First-principles data

Q: What does HSE06 hybrid DFT give for CsErS2 (R-3m) (+2.4% biaxial strain in the (0001) plane, other dimensions held)?
A: The net moment is 0.8 μB per atom.

Task: estimate the r2SCAN+rVV10 with HSE06 band edges result for v_Zn in tetragonal CdMgSe4Zn2 (I-42m) (in the growth that favours it most) (remark: further charges may be stable).
Answer: formation energy with Fermi level at valence band top (charge +4) 2.65 eV, formation energy with Fermi level at valence band top (charge +3) 1.92 eV, formation energy with Fermi level at valence band top (charge +2) 1.65 eV, formation energy with Fermi level at valence band top (charge 0) 2.37 eV, formation energy with Fermi level at valence band top (charge -1) 2.77 eV and formation energy with Fermi level at valence band top (charge -2) 4.01 eV